Calculated properties

## Ge3 Te4 (space group R-3m)
HSEsol results
conventional cell volume (hexagonal axes, 21 atoms): 554.0 Å³

## La1 O4 Te4 Y3 (space group C2)
SevenNet-0 (machine-learned potential) results
volume of the conventional unit cell (Z = 2): 525.3 Å³

## Hf1 O6 Si2 (space group C2)
DFT (LDA) results
unit cell volume: 241.1 Å³
number of atoms in the cell: 18
volume per atom: 13.40 Å³

## F6 Ga1 Rb3 (space group P-1)
DFT (r2SCAN) results
volume of the unit cell (10 atoms): 180.8 Å³

## Mg4 N2 S1 (space group Cmcm)
DFT (r2SCAN) results
conventional cell volume: 370.7 Å³
number of formula units Z: 4

## Al2 Pt3 Sc3 Si1 (space group P-62m)
DFT (r2SCAN) results
conventional cell volume: 151.7 Å³
number of formula units Z: 1
volume per atom: 16.85 Å³

## Mg1 Se2 Zn1 (space group P-4m2)
DFT (LDA) results
unit cell volume: 96.13 Å³
number of formula units Z: 1

## Cu3 Zr5 (space group P6₃/mcm)
DFT (r2SCAN) results
volume of the unit cell (16 atoms): 301.3 Å³

## Br4 Fe1 Li1 (space group I-4)
DFT (r2SCAN) results
volume of the unit cell: 379.3 Å³
number of atoms in the cell: 12
volume per atom: 31.61 Å³

## ordered Ga₀.₅Al₀.₅P (space group P-4m2)
GFN1-xTB (tight binding) results
unit-cell volume (4 atoms): 87.69 Å³

## Ag4 Ba1 Ca3 F4 Se2 Te2 (space group I4mm)
DFT-PBEsol results
cell volume (32 atoms): 640.2 Å³

## B2 Ga1 In1 N4 (space group I-42m)
r²SCAN+D3(BJ) results
volume of the unit cell: 145.9 Å³
number of formula units Z: 2
volume per atom: 9.120 Å³

## Al1 N2 Sc1 (space group P-6m2)
SevenNet-l3i5+D3(BJ) (machine-learned potential) results
unit cell volume: 46.63 Å³
number of formula units Z: 1

## Ag2 Ga1 Mg1 S4 (space group I-4)
DFT (r2SCAN) results
volume of the unit cell (16 atoms): 355.7 Å³
volume per atom: 22.23 Å³

## Ag2 Se4 Si1 Zn1 (space group I-4)
rMS-RPBEl results
volume of the conventional unit cell (Z = 2): 395.0 Å³

## La4BiSbO4 (space group Cmmm)
vdW-DF-C09 results
conventional cell volume: 453.6 Å³
number of formula units Z: 2
volume per atom: 22.68 Å³

## Ba2 Sb2 Zn1 (space group Cmc2₁)
DFT (r2SCAN) results
unit cell volume: 734.4 Å³
number of formula units Z: 4

## Ni1 Os1 Sc2 (space group P4/mmm)
HSEsol results
volume of the unit cell: 62.64 Å³
number of formula units Z: 1
volume per atom: 15.66 Å³

## K2SO4 (space group C2/m)
DFT-PBE results
conventional cell volume: 467.9 Å³
number of atoms in the cell: 28
volume per atom: 16.71 Å³

## Ba1 F6 Pt1 (space group R-3)
r²SCAN+rVV10 results
conventional cell volume (hexagonal axes, 24 atoms): 331.0 Å³

## As1 Au1 Zr4 (space group P4/mcc)
DFT (r2SCAN) results
unit-cell volume: 246.0 Å³
number of formula units Z: 2

## S3 Sb2 (space group P-1)
rVV10 results
cell volume (Z = 4): 571.4 Å³

## C15 CePt₂
revTPSS results
unit cell volume: 451.2 Å³
number of formula units Z: 8

## Al1 Ca1 H6 Na1 (space group F-43m)
DFT (r2SCAN) results
unit cell volume (Z = 4): 364.3 Å³